Na3Ti4O8 (space group R-3m), double counting: following, bands: r2scan, kelvin: 600, wavelength: 633
functional: r²SCAN+DMFT at 600 K with no U on the anions
Eg from paramagnetic DMFT optics: 0.0 eV
DMFT reflectance at 633 nm: 5 %
DMFT absorption coefficient at 633 nm: 3.8 per μm
DMFT optical spectral weight below 0.5 eV relative to band theory: 65 %
α_sol (flat metal surface, DMFT): 77 %
visible light transmittance of a 10 nm film (DMFT): 95 %

Cd3Te2Se (space group Cc), (101) surface, ending in Cd over CdTe2Se, from the bulk band edges
functional: r²SCAN+rVV10
E_vac − E_VBM: 5.63 eV

rhombohedral SnGe4SSe4 (space group R3m)
functional: PBEsol
mean atomic volume: 22.3 Å³ per atom

cubic HgTa3 (space group Pm-3n)
functional: r²SCAN
remark: without LO-TO splitting
highest optical phonon frequency at Γ: 208 cm^-1

BaCaVF7 (space group P21/c)
functional: r²SCAN+U shifted to the HSE06 gap
direct absorption onset at α = 1 μm⁻¹: 6.52 eV
theoretical E_onset − Eg: 2.83 eV
direct absorption onset at α = 10 μm⁻¹: 7.89 eV
direct absorption coefficient at 589 nm: 0.00 per μm
theoretical maximum power conversion efficiency of a 0.5 μm thick solar cell from direct absorption: 0.1 %

KTaF6 (space group Fm-3m)
functional: r²SCAN
distance to the convex hull: 13 meV atom⁻¹
cohesive energy (E_coh): 5.26 eV atom⁻¹
crystal density: 2.94 g/cm3
energy of formation including the spin-orbit interaction: -3.498 eV atom⁻¹

triclinic C11H14ClN3O2S (space group P-1)
functional: r²SCAN+rVV10
modulus of elasticity in shear: 5.8 GPa
Young's modulus E: 15.1 GPa
Poisson's ratio: 0.31
crystal density: 1.55 g/cm3
incompressibility K: 12.2 GPa
Ranganathan–Ostoja-Starzewski anisotropy index: 3.9

monoclinic AuBa6P2N (space group P21/c)
functional: r²SCAN+rVV10
Vzz(P): 1.81 ×10²¹ V/m²
asymmetry parameter of the electric field gradient at P: 0.93
Vzz(N): 1.21 ×10²¹ V/m²
asymmetry parameter of the electric field gradient at N: 0.92
abs(CQ) for N: 0.599 MHz
highest N NQR frequency: 0.587 MHz

orthorhombic CdHgBeS3 (space group Imm2)
functional: MGGAC
hole effective mass mh* harmonically averaged over directions: 0.457 m_e

triclinic C18H12F4MnN2O6 (space group P-1), (1-10) surface plane, top layer half a layer of H, then H, 2 O (out of CO2), F (out of CF), C (out of CH) and C, from the bulk band edges
functional: HSE06
surface electron affinity χ: 3.36 eV

cubic Rh2CoO4 (space group Fd-3m)
functional: HSE06
mean atomic volume: 10.9 Å³ per atom

MnSbTe4 (space group C2/m)
functional: r²SCAN+rVV10
magnetic polarization J: 0.20 T
degree of spin polarisation at the Fermi energy: 22 %

triclinic CuC4N10H10Cl2 (space group P-1)
functional: r²SCAN+rVV10
second-order elastic constant C24: -4.1 GPa
second-order elastic constant C25: 5.7 GPa
second-order elastic constant C26: -7.2 GPa
second-order elastic constant C34: -9.8 GPa
second-order elastic constant C35: -5.7 GPa
second-order elastic constant C36: 3.0 GPa

orthorhombic C6HCl6N (space group Pbcm)
functional: HSE06
theoretical min. direct gap: 4.32 eV
theoretical Eg (with SOC): 4.32 eV

Zn5TeSe4 (space group R3m)
functional: r²SCAN shifted to the HSE06 gap
theoretical E_onset − Eg: 0.76 eV
direct absorption onset at α = 10 μm⁻¹: 3.55 eV
direct absorption coefficient at 589 nm: 0.52 per μm
theoretical maximum power conversion efficiency of a 0.5 μm thick solar cell from direct absorption: 17.4 %

monoclinic TaHf2TiSe8 (space group P2/m), Bi replacing Hf (site 1 of 2), 1 of 4 replaced
functional: r²SCAN+D3(BJ)
density of states within about 0.4 eV of the Fermi energy: 0.450 states/eV per atom

CrRhAl5 (space group P4/mmm)
functional: r²SCAN
DOS at EF: 0.34 per eV per atom

orthorhombic Co3YSi2 (space group Imma)
functional: r²SCAN
reflectivity at 450 nm: 43 %
reflectivity at 550 nm: 46 %
reflectivity at 633 nm: 53 %
reflectivity at 650 nm: 53 %

Cs2TlGaF6 (space group Fm-3m)
functional: HSE06
theoretical min. direct gap: 6.63 eV
theoretical Eg (with SOC): 5.75 eV
theoretical SOC-corrected minimum direct gap: 6.20 eV

orthorhombic AuLaBaTeSe2 (space group Cmcm), antisite Se on the Te sublattice, Δμ at the growth limit of lowest defect ΔHf
functional: r²SCAN+rVV10 with HSE06 band edges
energy of formation for net charge 0 with the electron chemical potential at the VBM: -0.04 eV

orthorhombic Ir3Fe (space group Pmmm)
functional: r²SCAN
partial DOS of Fe 3d states at EF per eV and Fe atom: 0.86
partial DOS of Ir 5d states at EF per eV and Ir atom: 0.79

monoclinic Sn5MnV2Si (space group C2), (001) biaxial strain, ε = +1.2%
functional: PBEsol+DMFT
largest paramagnetic-state d-shell local moment at long times: 3.023 Bohr magnetons
largest instantaneous d-shell moment m_inst: 3.283 Bohr magnetons

LaY5Al3 (space group P-62m)
functional: r²SCAN
E_form: -0.31 eV atom⁻¹

amorphous Si0.67H0.23N0.1 (2.330 g/cm3)
functional: r²SCAN+rVV10
remark: a learned potential made the glass
phonon heat capacity Cv(100 K) in the harmonic approximation: 0.292 J/(g K)
phonon heat capacity Cv(150 K) in the harmonic approximation: 0.461 J/(g K)
phonon heat capacity Cv(200 K) in the harmonic approximation: 0.602 J/(g K)
phonon heat capacity Cv(250 K) in the harmonic approximation: 0.711 J/(g K)
phonon heat capacity Cv(300 K) in the harmonic approximation: 0.794 J/(g K)
phonon heat capacity Cv(400 K) in the harmonic approximation: 0.907 J/(g K)

cubic Zn2Pd6B (space group Fm-3m)
functional: r²SCAN
Pd–B nearest-neighbor distance: 2.04 Å
Pd–Zn nearest-neighbor distance: 2.82 Å

tetragonal AlZn4Ag3La2 (space group P-4m2)
functional: r²SCAN
remark: metallic, and in good metals electrons carry most of the heat
bulk/shear modulus ratio: 5.07
longitudinal sound velocity vL: 3.69 km s⁻¹
speed of sound (transverse waves): 1.46 km s⁻¹
average sound speed v_avg: 1.65 km s⁻¹
T_Debye: 179 K
lower limit of lattice thermal conductivity: 0.49 W/mK

monoclinic Cs3U2O10P (space group C2/c)
functional: r²SCAN
mean atomic volume: 19.8 Å³ per atom

Cu2Au3Zn4 (space group Immm)
functional: r²SCAN
interband ε2 at 3 eV: 9.8
interband ε2 at 5 eV: 4.6

orthorhombic RuLa5Te2 (space group Pbam)
functional: r²SCAN+rVV10
E_form: -1.05 eV atom⁻¹

cubic MgO (space group Fm-3m), B replacing Mg neighboring Li replacing Mg
functional: HSE06
remark: some electrons of B_Mg(-2) may be the host's own
pair binding energy for Fermi energy at the conduction band edge (positive if bound): -0.02 eV

cubic GaP, O replacing P neighboring a vacancy on the Ga sublattice
functional: r²SCAN
E(d = 4.52 Å) − E(nearest pair) for q = -2 (lowest found): 1.37 eV

monoclinic InCuI4 (space group C2/m), P = 2 GPa
functional: r²SCAN+D3(BJ)
mean atomic volume: 30.9 Å³ per atom